r2SCAN run on VNiAs [P-62m] finished: hull distance = 11 meV/atom, crystal binding energy relative to isolated atoms = 4.56 eV atom⁻¹, electronic density of states at the Fermi level N(EF) = 0.80 per eV per atom, γ_bare = 5.70 mJ/(mol K²), ρ = 7.71 g/cm3
PBEsol+DMFT run on Fe3Al2Si [P-3m1], (0001) biaxial strain, ε = -1% finished: coefficient of the T-linear term in the electronic heat capacity = 20.760 mJ/(mol K²)
PBEsol+DMFT run on Ti3VTe8 [R-3m], 2D sheet, 1L nanosheet finished: coefficient of the T-linear term in the electronic heat capacity = 44.35 mJ/(mol K²)
PBEsol+DMFT run on MgTa2Ti [P4/mmm] finished: coefficient of the T-linear term in the electronic heat capacity = 10.384 mJ/(mol K²)